r²SCAN run on Mg₃Ir₂P₂ (No. 12) finished: net magnetic moment = 0.00 μB/atom
r²SCAN run on WAl₄ (No. 8) finished: net magnetic moment = 0.00 μB/atom
HSE run on (010)-oriented MnCu₂Zn₆ surface (No. 12), 5.7 Å film (remark: not the ground state) finished: net magnetic moment = 0.47 μB/atom
r²SCAN run on Ta₈MnFeP₂ (No. 89), 1 + 1 superlattice finished: net magnetic moment = 0.19 μB/atom
r²SCAN run on CaCo₅Si₃ (No. 63) finished: net magnetic moment = 0.55 μB/atom
r²SCAN run on Co4Pt5Ni (P4/mmm), at 1.5 GPa finished: net magnetic moment = 1.10 μB/atom
BLYP run on Pd₂Si (dipalladium silicide) (No. 189) finished: net magnetic moment = 0.00 μB/atom
r²SCAN run on ZrCo₄Si₂ (No. 136) finished: net magnetic moment = 0.83 μB/atom
HSE06+D3 run on Cr₂N (chromium heminitride) (No. 162) (remark: in its own antiferromagnetic order) finished: net magnetic moment = 0.00 μB/atom
r²SCAN run on Ni₁₄CuGa (No. 38) finished: net magnetic moment = 0.56 μB/atom
r²SCAN run on BiNbO4 (P2/c) finished: net magnetic moment = 0.00 μB/atom
r²SCAN+U run on SrNpZrO₆ (No. 163) finished: net magnetic moment = 0.11 μB/atom